Computed values

Compound; Symmetry; System; Method; Remark; Result
orthorhombic Ba2LaIn3; Cmmm; -; r2SCAN meta-GGA; -; "interband ε2 (3 eV) 6.6; interband ε2 (5 eV) 4.6"
alpha-Na2UO4; -; -; r²SCAN + spin-orbit coupling; -; undoped Seebeck coefficient (900 K) 540 μV/K
monoclinic Ba3Ga4Pb2; C2/m; -; r2SCAN meta-GGA; -; mean distance from the Pb site to its 3 nearest neighbours 2.781 Å
monoclinic InSiS3; C2/m; phosphorus at the sulfur position, 4i site, fractional coordinates 0.31, 0, 0.11, growth regime where this defect forms most readily; r²SCAN+rVV10 with HSE06 band edges; -; formation energy with Fermi level in mid gap 0.88 eV
tetragonal La2AuGa10; I4/mmm; -; r2SCAN meta-GGA; -; "absorption of a small sphere in water (400 to 700 nm) 10 μm²/μm³; absorption of a small sphere in water (700 to 1350 nm) 3.6 μm²/μm³"
rhombohedral ZnSnAs2; R3m; -; r²SCAN + spin-orbit coupling; The undoped crystal's own electrons and holes change the coefficient by 10 μV/K or more up to 10¹⁹ per cm³ at 300 K, up to 10²⁰ at 600 K and up to 10²⁰ at 900 K, and the second set's often at heavier doping and lower temperature too. Those values, of which some even have their sign reversed, hang on the gap, and on giving electrons and holes the same relaxation time. r2SCAN usually makes a gap too narrow. HSE06 gives these bands a gap of 0.04 eV; "undoped conductivity over relaxation time (300 K) 1.1 ×10¹⁸ per Ω m s; undoped conductivity over relaxation time (600 K) 4.7 ×10¹⁸ per Ω m s; undoped conductivity over relaxation time (900 K) 10 ×10¹⁸ per Ω m s"
InAsO3; R3m; holes; r²SCAN + spin-orbit coupling; -; "Seebeck coefficient at 900 K (doping 1e+18 per cm³) 864 μV/K; Seebeck coefficient at 900 K (doping 1e+19 per cm³) 666 μV/K; Seebeck coefficient at 900 K (doping 1e+20 per cm³) 469 μV/K; Seebeck coefficient at 900 K (doping 1e+21 per cm³) 276 μV/K"
Ti4NbMn; C2/m; -; r2SCAN meta-GGA; -; "shear modulus 56.5 GPa; Young's modulus 150 GPa; Poisson ratio 0.33; density 5.92 g/cm³; hydrostatic bulk modulus 144 GPa; universal anisotropy index 0.28"